Task: estimate the PBE result for rhombohedral HTaO3 (R-3).
Answer: unit-cell volume (hexagonal axes, 30 atoms) 370.8 Å³

Q: What does PBE give for monoclinic Mg3Fe2Ga7 (C2/c)?
A: The unit-cell volume is 819.4 Å³ and the number of atoms in the cell is 48.

Task: estimate the LDA result for tetragonal copper(II) sulfide (P4_2/mmc).
Answer: volume of the conventional unit cell 68.34 Å³, number of atoms in the cell 4 and volume per atom 17.09 Å³

Task: estimate the r2SCAN+rVV10 result for rhombohedral KPtSb2 (R3m).
Answer: unit cell volume (hexagonal axes) 342.1 Å³, number of atoms in the cell 12 and volume per atom 28.51 Å³

Q: What does r2SCAN give for cubic Cd4Te3Se (P-43m) (remark: doubtful)?
A: The volume of the unit cell is 268.8 Å³ and the number of formula units Z is 1.

Q: What does r2SCAN give for cubic U3Pt3Sb4 (I-43d)?
A: The unit cell volume is 936.0 Å³ and the number of formula units Z is 4.

Q: What does PET-OMat-S (machine-learned potential) give for orthorhombic Sb4S3Te3 (Immm)?
A: The unit cell volume (20 atoms) is 569.8 Å³.

Task: estimate the r2SCAN+rVV10 result for triclinic C10H7F3N2O2S (P-1).
Answer: cell volume 506.5 Å³, number of formula units Z 2 and volume per atom 10.13 Å³

Q: What does PBEsol give for trigonal ZrTi2C3 (P-3m1)?
A: The unit cell volume (Z = 1) is 65.18 Å³.

Task: estimate the HSE06 result for orthorhombic Li3ClI2 (Imm2).
Answer: cell volume V 339.5 Å³ and number of formula units Z 2

Task: estimate the PET-OMat-S (machine-learned potential) result for W2Co3Ni3 (Pmmm).
Answer: cell volume (Z = 1) 94.17 Å³

Q: What does r2SCAN give for triclinic LiAgCdGeSe3Te (P1)?
A: The unit-cell volume is 215.0 Å³ and the number of formula units Z is 1.

Q: What does PET-OMAD-S (machine-learned potential) give for tetragonal YGaN2 (P-4m2)?
A: The unit cell volume (Z = 1) is 57.72 Å³.

Task: estimate the PBE result for hexagonal CrNbVN3 (P-6).
Answer: volume of the unit cell (Z = 1) 60.59 Å³

Task: estimate the r2SCAN result for monoclinic InWN3 (C2/c).
Answer: cell volume (Z = 8) 542.0 Å³

Task: estimate the r2SCAN result for BaHgPb (P-6m2).
Answer: cell volume 202.7 Å³ and number of formula units Z 2

Q: What does r2SCAN give for monoclinic In3S4 (C2/m)?
A: The unit-cell volume is 667.5 Å³ and the number of atoms in the cell is 28.

Task: estimate the PBEsol result for rhombohedral Bi2RuAlO6 (R-3).
Answer: unit cell volume (hexagonal axes) 344.1 Å³ and number of formula units Z 3

Task: estimate the r2SCAN+rVV10+SOC result for TiTaN (P4/nmm).
Answer: cell volume 75.40 Å³ and number of atoms in the cell 6

Q: What does PBE+U give for trigonal K4Na5Fe3F18 (P-3m1)?
A: The volume of the unit cell (Z = 1) is 464.1 Å³ and the volume per atom is 15.47 Å³.

Task: estimate the r2SCAN+rVV10 result for Ag2SeO3 (P-3).
Answer: cell volume (Z = 2) 173.4 Å³

Task: estimate the r2SCAN result for rhombohedral Sc4RhIr2 (R-3m).
Answer: volume of the unit cell (hexagonal axes, Z = 3) 390.0 Å³

Q: What does SevenNet-0 (machine-learned potential) give for Zr6CrAs2 (P-62m)?
A: The cell volume (9 atoms) is 182.4 Å³.

Q: What does r2SCAN give for cubic RhSi2 (Fm-3m)?
A: The unit cell volume (12 atoms) is 179.6 Å³ and the volume per atom is 14.97 Å³.

Task: estimate the EAM (force field) result for monoclinic Co10AgPd3 (Pm).
Answer: cell volume V (14 atoms) 176.0 Å³

Q: What does r2SCAN give for orthorhombic SrHfPtAu2 (Pmmm)?
A: The volume of the conventional unit cell is 109.8 Å³ and the number of formula units Z is 1.

Q: What does MACE-MPA-0 (machine-learned potential) give for Ta4Re (R-3m)?
A: The unit-cell volume (hexagonal axes) is 259.8 Å³ and the number of formula units Z is 3.

Task: estimate the r2SCAN+rVV10 result for AgZnInSe3 (C2221).
Answer: unit cell volume 619.0 Å³ and number of atoms in the cell 24

Q: What does LDA give for tetragonal InAlS2 (I4/mcm)?
A: The cell volume V is 340.2 Å³, the number of formula units Z is 4 and the volume per atom is 21.26 Å³.

Q: What does HSE06 give for monoclinic Pb6SSeTe4 (Cm)?
A: The unit cell volume is 781.4 Å³ and the number of atoms in the cell is 24.

Task: estimate the PET-OMAD-S (machine-learned potential) result for cubic Sn7C (P-43m).
Answer: volume of the conventional unit cell (8 atoms) 232.4 Å³

Q: What does PBE give for RbGdO2 (Fd-3m)?
A: The unit cell volume (Z = 16) is 1133 Å³.